| Compound | Space group | Case | Functional | Remark | Result |
|---|---|---|---|---|---|
| orthorhombic ordered Ta₀.₅Nb₀.₅MoP₂ | Pmm2, orthorhombic | - | PET-OMAD-S (machine-learned potential) | - | lowest ω_opt(Γ) (< 0 if imaginary) 110.6 1/cm |
| zincblende magnesium telluride | - | biaxial ε∥ = +1.6%, (001) plane | PBEsol | - | lowest ω_opt(Γ) (< 0 if imaginary) 232.6 1/cm; orientationally averaged electronic relative permittivity εr,∞ 5.656; orientationally averaged refractive index in the long-wavelength limit 2.378; signed birefringence (nε − nω) -0.014 |
| tetragonal Zn₂PdNiAs₂ | P4̄m2, tetragonal | -0.75% strain applied along the [100] axis | PBEsol | - | lowest ω_opt(Γ) (< 0 if imaginary) 70.24 1/cm |
| Hg5S3SeTe | R3m | - | PET-OMat-S (machine-learned potential) | - | lowest ω_opt(Γ) (< 0 if imaginary) 15.79 1/cm |
| BiSbSe2Te | P21/m | at 2 GPa | HSE06+D3(BJ) | - | lowest ω_opt(Γ) (< 0 if imaginary) 43.08 1/cm |
| CdI2-type nickel dioxide | - | +4.5% shear, axes [112̄0] and [0001] | rVV10 | doubtful: it relaxed to a cell whose proportions differ from the given one's by over 8% | lowest ω_opt(Γ) (< 0 if imaginary) 470.7 1/cm |
| α-titanium | - | biaxial ε∥ = -2.4%, (101̄0) plane | PBEsol | - | lowest ω_opt(Γ) (< 0 if imaginary) 126.0 1/cm |
| CrMn2Ni | Fm-3m | +2.4% biaxial strain in the (001) plane | PBEsol | doubtful | lowest ω_opt(Γ) (< 0 if imaginary) 211.7 1/cm |
| orthorhombic BWO | Aea2, orthorhombic | - | PBEsol | - | lowest ω_opt(Γ) (< 0 if imaginary) -39.72 1/cm; orientationally averaged electronic relative permittivity εr,∞ 6.362; orientationally averaged refractive index in the long-wavelength limit 2.522 |
| rhombohedral Cu₂NiSr | R3m, rhombohedral | - | PET-OMat-S (machine-learned potential) | - | lowest ω_opt(Γ) (< 0 if imaginary) 66.77 1/cm |
| tetragonal ordered Mg₀.₂₅Cd₀.₂₅Hg₀.₅Se | I4̄2m, tetragonal | +0.8% strain applied along the [100] axis | PBE0 | - | lowest ω_opt(Γ) (< 0 if imaginary) 26.32 1/cm |
| monoclinic V₄C₃ | C2/m, monoclinic | - | PET-MAD-S 1.6 (machine-learned potential) | - | lowest ω_opt(Γ) (< 0 if imaginary) 212.4 1/cm |
| GaAlSSe2 | Cc | -1.5% biaxial strain in the (001) plane | r2SCAN | - | lowest ω_opt(Γ) (< 0 if imaginary) 67.27 1/cm |
| In2CS | P-4m2 | - | PET-OMAD-S+D3(BJ) (machine-learned potential) | - | lowest ω_opt(Γ) (< 0 if imaginary) 89.25 1/cm; lattice thermal conductivity at 300 K, averaged over x, y and z 28.99 W/(m K); 300 K lattice thermal conductivity (LTC) transverse to the c axis 32.60 W/(m K); phonon thermal conductivity along the c-axis at 300 K 21.77 W/(m K); κl,avg (300 K, no isotope scattering) 29.21 W/(m K) |
| rhombohedral ordered Mg₀.₅Hg₀.₅Se | R3̄m, rhombohedral | - | PBEsol | - | lowest ω_opt(Γ) (< 0 if imaginary) 58.59 1/cm; orientationally averaged electronic relative permittivity εr,∞ 7.161; orientationally averaged refractive index in the long-wavelength limit 2.676 |
| InAlSb2 | P-4m2 | +1.6% biaxial strain in the (001) plane | PET-MAD-S 1.6+D3(BJ) (machine-learned potential) | - | lowest ω_opt(Γ) (< 0 if imaginary) 42.16 1/cm |
| tetragonal AgY₄La | P4/mmm, tetragonal | - | PBEsol | - | lowest ω_opt(Γ) (< 0 if imaginary) 52.61 1/cm |
| tetragonal ZnAgAsO₄ | I4̄, tetragonal | - | r2SCAN | - | lowest ω_opt(Γ) (< 0 if imaginary) 54.00 1/cm; orientationally averaged electronic relative permittivity εr,∞ 3.447; orientationally averaged refractive index in the long-wavelength limit 1.857; signed birefringence (nε − nω) -0.064 |
| GeSi2 | P-3m1 | at 0.5 GPa | PBEsol | - | lowest ω_opt(Γ) (< 0 if imaginary) 73.31 1/cm; lattice thermal conductivity at 300 K, averaged over x, y and z 66.26 W/(m K); 300 K lattice thermal conductivity (LTC) transverse to the c axis 71.89 W/(m K); phonon thermal conductivity along the c-axis at 300 K 55.01 W/(m K); κl,avg (300 K, no isotope scattering) 75.49 W/(m K) |
| rhombohedral ordered Mg₀.₂Zn₀.₈Se₀.₄Te₀.₆ | R3m, rhombohedral | -2% strain applied along the [11̄00] axis | SevenNet-l3i5 (machine-learned potential) | - | lowest ω_opt(Γ) (< 0 if imaginary) 28.48 1/cm |
| L12 GaFe₃ | - | +3% shear, axes [001] and [110] | PET-OMat-S (machine-learned potential) | - | lowest ω_opt(Γ) (< 0 if imaginary) 181.0 1/cm |
| rhombohedral ordered Sn₀.₂₅Si₀.₇₅ | R3̄m, rhombohedral | biaxial ε∥ = +1.5%, (0001) plane | CHGNet 0.3.0 (machine-learned potential) | - | lowest ω_opt(Γ) (< 0 if imaginary) 25.71 1/cm |
| tetragonal Mo₅V₃ | P4/mmm, tetragonal | -1.5% (001) biaxial strain, out-of-plane dimension fixed | PBEsol | - | lowest ω_opt(Γ) (< 0 if imaginary) 74.78 1/cm |
| tetragonal AuPd₃ | I4/mmm, tetragonal | biaxial ε∥ = -1.5%, (100) plane | PET-OMat-S (machine-learned potential) | - | lowest ω_opt(Γ) (< 0 if imaginary) 119.1 1/cm |
| tetragonal ordered In₀.₄Ga₀.₄Al₀.₂P | I4̄m2, tetragonal | - | PBEsol | - | lowest ω_opt(Γ) (< 0 if imaginary) 57.54 1/cm; orientationally averaged electronic relative permittivity εr,∞ 10.38; orientationally averaged refractive index in the long-wavelength limit 3.222 |
| tetragonal YBa₂O₃F | P4/nmm, tetragonal | - | r2SCAN | - | lowest ω_opt(Γ) (< 0 if imaginary) 12.35 1/cm; orientationally averaged electronic relative permittivity εr,∞ 3.466; orientationally averaged refractive index in the long-wavelength limit 1.862; signed birefringence (nε − nω) -0.023 |
| trigonal hafnium tungstate | P3̄m1, trigonal | biaxial ε∥ = +0.8%, (0001) plane | r²SCAN+D3(BJ) | - | lowest ω_opt(Γ) (< 0 if imaginary) 38.55 1/cm |
| monoclinic Al₂Ca₃As₄ | C2/c, monoclinic | biaxial ε∥ = +1.2%, (010) plane | HSE06 | - | lowest ω_opt(Γ) (< 0 if imaginary) 60.76 1/cm |
| trigonal Ga₃AuSc₂ | P3m1, trigonal | - | PET-OMat-S (machine-learned potential) | - | lowest ω_opt(Γ) (< 0 if imaginary) 90.61 1/cm |
| monoclinic Ga₂CaS₂Te₂ | C2, monoclinic | - | r2SCAN | - | lowest ω_opt(Γ) (< 0 if imaginary) 50.06 1/cm; orientationally averaged electronic relative permittivity εr,∞ 5.854; orientationally averaged refractive index in the long-wavelength limit 2.420 |
| In3GaAl2As6 | P3m1 | - | PBEsol | - | lowest ω_opt(Γ) (< 0 if imaginary) 30.22 1/cm; lattice thermal conductivity at 300 K, averaged over x, y and z 12.77 W/(m K); 300 K lattice thermal conductivity (LTC) transverse to the c axis 15.16 W/(m K); κl,avg (300 K, no isotope scattering) 12.81 W/(m K) |
| orthorhombic silver(I) iodide | Cmme, orthorhombic | - | r²SCAN+D3(BJ) | doubtful: it relaxed to a cell whose proportions differ from the given one's by over 8% | lowest ω_opt(Γ) (< 0 if imaginary) -32.70 1/cm |